DFT results

compound; space group; system; functional; remark; largest ratio of power factor to scattering time at room temperature [×10¹⁰ W/(m K² s)]; largest ratio of power factor to scattering time at 600 K [×10¹⁰ W/(m K² s)]; largest ratio of power factor to scattering time at 900 K [×10¹⁰ W/(m K² s)]
monoclinic strontium aluminate; -; positive charge carriers (holes); r2SCAN + SOC; The holes are so heavy that they may hop rather than move in bands, which the calculation assumes; 4.7; 6.0; 6.9
BZT (barium zinc tantalate); -; positive charge carriers (holes); r2SCAN + SOC; -; 55; 79; 81
SrCa(O2)2; C2; electrons; r2SCAN + SOC; -; 13; 32; 48
brannerite cadmium metavanadate; -; positive charge carriers (holes); HSE06 + SOC; -; 14; 36; 51